Calculated properties

formula & space group & experimental value & method & result \\
\hline
As2S5 & Fdd2 & As2S5 (amorphous): refractive index 2.2 (at 633 nm) & r²SCAN & n$_{a}$ 2.250; index of refraction for b-polarized light 2.648; index of refraction for c-polarized light 2.026 \\
Ta9NbO25 & I-4 & - & r²SCAN & ordinary refractive index 2.181; index of refraction for c-polarized light 2.114 \\
Na$_{2}$PtS$_{2}$ & Cmc2$_{1}$ & - & r²SCAN & n$_{a}$ 2.858; index of refraction for b-polarized light 2.045; index of refraction for c-polarized light 2.171 \\